DFT results

Compound  Symmetry  System  Theory  Result
GaSb(100) contacted by MgPd  -  -  r2SCAN meta-GGA  interface energy per unit area 0.56 J/m2
Li(H2SeO3)(HSeO3) (lithium trihydrogen selenite)  Pc  negative charge carriers (e⁻)  r2SCAN with spin–orbit coupling  thermopower S with 1e+18 carriers/cm³ at 900 K -757 uV/K; thermopower S with 1e+19 carriers/cm³ at 900 K -559 uV/K; thermopower S with 1e+20 carriers/cm³ at 900 K -361 uV/K; thermopower S with 1e+21 carriers/cm³ at 900 K -169 uV/K
Ba2AgAu7  P-4m2  -  r2SCAN meta-GGA  EFG V_zz (Ba) 1.95 ×10²¹ V/m²; electric field gradient asymmetry η at the barium nucleus 0.60; absolute value of the nuclear quadrupole coupling constant of barium 11.2 MHz; highest zero-field quadrupole resonance frequency of the Ba nuclei 5.91 MHz; EFG V_zz (Ag) 6.17 ×10²¹ V/m²; electric field gradient asymmetry η at the silver nucleus 0.00
K3Co2H9  P6_3/mmc  -  HSE06 hybrid DFT  theoretical direct gap E_g^dir 3.90 eV; theoretical fundamental gap including spin–orbit effects 3.90 eV
TiNb5N6  P-62m  -  DFT (PBEsol)  B_0 333 GPa
Cs2PbBrCl3  I4mm  -  HSE06 hybrid DFT  theoretical direct gap E_g^dir 3.26 eV; theoretical fundamental gap including spin–orbit effects 2.34 eV; theoretical smallest direct gap including spin–orbit coupling (SOC) 2.34 eV
RuRh4In5  P4/mmm  -  r2SCAN meta-GGA  DOS(E_F) 0.32 per eV per atom
Lu2O(CO3)2  P4_2/m  (100) slab  r2SCAN+rVV10  surface energy per unit area 0.56 J/m2